BaMnO3 (P63cm, No. 185), at 300 K by r²SCAN+U => median heat-carrier speed in the most thermally conductive direction 7.4 km s⁻¹, median τph (heat carriers, highest-κ direction) 4.1 ps
chalcopyrite AgAlSe2 (I-42d, No. 122) by r2SCAN => high-frequency dielectric constant ε∞ 6.11, ionic dielectric constant ε_ion 2.35, optical index n 2.47, optical anisotropy Δn 0.065, reflectance R (hν < Eg) 0.180, electronic part of the polarisability (αel) 14.8 Å³ per formula unit; vs expt.: refractive index 2.47 (chalcopyrite)
LaPdHg (P-62m, No. 189) by r2SCAN => mean Bader basin volume V_Bader of La 22.3 Å^3, mean Bader basin volume V_Bader of Pd 23.2 Å^3, mean Bader basin volume V_Bader of Hg 25.9 Å^3
La2Ir4AuGe3 (P-4m2) by r2SCAN (remark: metallic, and in good metals electrons carry most of the heat) => Pugh's ratio B/G 3.81, longitudinal wave velocity 4.13 km s⁻¹, speed of sound (transverse waves) 1.82 km s⁻¹, mean sound speed 2.05 km s⁻¹, Debye characteristic temperature 229 K, theoretical minimum κL 0.60 W m-1 K-1